Simulation summary

| Compound | Space group | System | Theory | Remark | Result |
|---|---|---|---|---|---|
| C4H4ClNOS | P21/c | - | r²SCAN+rVV10 shifted to the HSE06 gap | - | refractive index at 589 nm (along b) 1.66; refractive index at 589 nm (at 44° from c) 1.82; refractive index at 589 nm (at 26° from a) 2.06 |
| ordered In0.25Ga0.75Sb0.5As0.5 | R3m | - | r2SCAN | without LO-TO splitting | highest zone-center phonon 256 cm⁻¹ |
| Ru2PtAl3 | P4/mmm | pressure: 10 GPa | HSE06 | - | theoretical band gap 0.00 eV |
| Sr3Zn2Ge4 | C2/m | - | r2SCAN | metallic, and in good metals electrons carry most of the heat | electronic thermal conductivity by Wiedemann Franz at 300 K 7.7 W/(m K); bulk over shear modulus 1.31; longitudinal sound speed 4.53 km/s; transverse sound speed 2.79 km/s; mean sound speed 3.08 km/s; Debye temperature 315 K; minimum lattice thermal conductivity 0.67 W/(m K) |
| (101)-oriented SrCoZnP surface | P4/nmm | 10.6-Å-thick slab | r2SCAN | - | magnetic moment 0.00 μB per atom |
| Mg3Nb2S8 | C2/m | - | r²SCAN-L | - | hole mass (harmonic mean over directions) 1.166 m_e |
| Ti3Nb2Mn6Sn | P-3m1 | - | r2SCAN | - | largest atomic moment 2.86 μB; magnetisation 0.00 T; size of the spin polarisation at Fermi level 0.00 % |
| Mg2Zn3S5 | Imm2 | (100) surface, 3.9 Å film | HSE06 | - | surface electron affinity 2.85 eV |
| Cs2UO2Cl4 | C2/m | +1.5% biaxial strain in the (001) plane | PBEsol | doubtful | hole mass (harmonic mean over directions) 7.757 m_e |
| GeS2F12 | Pnnm | - | r²SCAN+rVV10 | - | energy above hull 0.0 meV/atom; cohesive energy 3.49 eV/atom; density 2.91 g/cm³ |
| ZrNbAlC | P-6m2 | - | PBEsol | - | lowest optical phonon at the zone centre (negative if imaginary) 76.59 cm⁻¹; resistivity from phonons at 300 K (in the basal plane) 32.00 μΩ cm; resistivity from phonons at 300 K (along c) 54.21 μΩ cm; electron-phonon coupling constant λ 0.361; electrons' mean free path at 300 K 6.260 nm |
| monazite-type SrSeO4 | - | - | r2SCAN | - | hole mass (at 10° from the normal to the ab plane) 7.0 m_e; hole mass (along b) 7.2 m_e; hole mass (at 10° from a) 21 m_e |